First-principles data

crystal; symmetry; experimental value; theory; result
TbBiTe3; R-3m, rhombohedral; -; r2SCAN+rVV10; "density 7.13 g/cm³; energy above competing phases 35 meV/atom"
LuAuIn; P-6m2, hexagonal; -; r²SCAN; "density 12.15 g/cm³; energy above competing phases 100 meV/atom; cohesive energy 4.08 eV/atom; states at Fermi level 0.32 per eV per atom"
Mg2SbH; R-3m, rhombohedral; -; r²SCAN; "density 2.73 g/cm³; cohesive energy 2.42 eV/atom"
LiCo7O8; I4/mmm, tetragonal; -; r2SCAN+U; "density 6.00 g/cm³; energy above competing phases 44 meV/atom"
bismuth oxyfluoride; Pnma, orthorhombic; BiOF (zavaritskite, P4/nmm): density 9.21 g/cm³ (from X-ray cell); r²SCAN; "density 9.27 g/cm³; energy above competing phases 15 meV/atom; cohesive energy 3.93 eV/atom"
Sr4Cu3Zn; R3m, rhombohedral; -; r²SCAN; "density 3.93 g/cm³; cohesive energy 2.65 eV/atom"
MgFe(CO3)2; R-3, rhombohedral; MgFe(CO3)2 (pistomesite, R-3c): density 3.42 g/cm³ (single crystal); r2SCAN+U; "density 3.49 g/cm³; energy above competing phases -1 meV/atom"
CaMn2N2; P-3m1, trigonal; -; r2SCAN+rVV10; "density 4.74 g/cm³; cohesive energy 4.53 eV/atom"
molybdenum trichloride; P6_3/mcm, hexagonal; MoCl3 (phase not stated): density 3.74 g/cm³; r2SCAN+rVV10; "density 3.43 g/cm³; cohesive energy 3.74 eV/atom"
Co21B6Sb2; Fm-3m, cubic; -; r²SCAN; "density 8.87 g/cm³; cohesive energy 4.96 eV/atom; states at Fermi level 0.88 per eV per atom"
Rb4(N3)3I; Im-3; -; r2SCAN+rVV10; "density 3.32 g/cm³; energy above competing phases 13 meV/atom; cohesive energy 3.86 eV/atom"
Ce2SbON; P4_2/mmc, tetragonal; -; r²SCAN; "density 7.14 g/cm³; energy above competing phases -14 meV/atom; cohesive energy 5.85 eV/atom; states at Fermi level 0.00 per eV per atom"
Ca2Si2I; R-3m, rhombohedral; -; r2SCAN+rVV10; "density 3.50 g/cm³; energy above competing phases 85 meV/atom; cohesive energy 3.96 eV/atom; states at Fermi level 0.34 per eV per atom"
iron oxybromide; Pca2_1, orthorhombic; -; r2SCAN+U; "density 3.66 g/cm³; energy above competing phases 63 meV/atom"
YSBr; Pmmn; density 3.79 g/cm³ (FeOCl type, X-ray density); r2SCAN+rVV10; "density 3.82 g/cm³; energy above competing phases -9 meV/atom; cohesive energy 5.27 eV/atom"
Ra2BiO3I; P21/m; -; r2SCAN+rVV10; "density 7.24 g/cm³; energy above competing phases 17 meV/atom; cohesive energy 4.45 eV/atom"
NaFeI2F2; I4_122, tetragonal; -; r2SCAN+U; "density 4.17 g/cm³; energy above competing phases 162 meV/atom"
B2 cesium bromide; -; density 4.5 g/cm³ (cubic, single crystal), cohesive energy 141.9 kcal/mol, or 3.077 eV per atom; r2SCAN+rVV10; "density 4.57 g/cm³; cohesive energy 3.19 eV/atom"
ScPdSn; Pnma, orthorhombic; -; PBE; "density 7.43 g/cm³; cohesive energy 4.48 eV/atom; states at Fermi level 0.51 per eV per atom"
yttrium diselenide; P4/nmm, tetragonal; -; r2SCAN+rVV10; "density 6.03 g/cm³; energy above competing phases 29 meV/atom; cohesive energy 5.08 eV/atom; states at Fermi level 0.13 per eV per atom"
KC4N3; P-1; -; r²SCAN; "density 1.50 g/cm³; energy above competing phases 278 meV/atom; cohesive energy 5.62 eV/atom"
Ca3Al2Ge2; Immm; -; r²SCAN; "density 3.05 g/cm³; energy above competing phases -12 meV/atom; cohesive energy 3.64 eV/atom; states at Fermi level 0.25 per eV per atom"
germanium disulfide; I-42d, tetragonal; "GeS2 (orthorhombic, Fdd2): density 2.94 g/cm³ (single crystal); GeS2 (phase not stated): cohesive energy 3.63 eV per atom (heats of formation)"; r²SCAN; "density 3.12 g/cm³; energy above competing phases 7 meV/atom; cohesive energy 3.66 eV/atom"
Y2O2S; Pnma; Y2O2S (hexagonal, P-3m1): density 4.89 g/cm³; r²SCAN; "density 4.91 g/cm³; energy above competing phases 97 meV/atom; cohesive energy 6.79 eV/atom"
BaNiN; Pbcm, orthorhombic; -; r²SCAN; "density 5.75 g/cm³; energy above competing phases -48 meV/atom; cohesive energy 4.42 eV/atom; states at Fermi level 0.06 per eV per atom"
CuNiS6; P2/m, monoclinic; -; r2SCAN+rVV10; "density 3.80 g/cm³; cohesive energy 3.62 eV/atom; states at Fermi level 0.371 per eV per atom"
lanthanum dialuminide; P6/mmm, hexagonal; LaAl2 (Fd-3m): density 4.74 g/cm³ (X-ray density); r²SCAN; "density 4.15 g/cm³; cohesive energy 4.22 eV/atom; states at Fermi level 0.52 per eV per atom"
MnCoP; Pnma, orthorhombic; -; r²SCAN; "density 7.10 g/cm³; cohesive energy 4.42 eV/atom; states at Fermi level 0.29 per eV per atom"
1T-titanium disulfide; -; density 3.28 g/cm³; vdW-DF-cx; "density 3.38 g/cm³; states at Fermi level 0.17 per eV per atom"
NaAg2BaTe4; I4mm, tetragonal; -; r2SCAN+rVV10; "density 6.34 g/cm³; energy above competing phases 6 meV/atom; cohesive energy 3.26 eV/atom; states at Fermi level 0.21 per eV per atom"
KAgO2; Imma, orthorhombic; -; r2SCAN+rVV10; "density 5.41 g/cm³; energy above competing phases 39 meV/atom; cohesive energy 3.23 eV/atom"
TiWC2; P-6m2, hexagonal; -; PBEsol; "density 10.25 g/cm³; mean distance to the nearest neighbour 2.164 Å; lattice constant a 2.938 Å; lattice constant c 11.09 Å; mean distance from the Ti site to its 6 nearest neighbours 2.200 Å"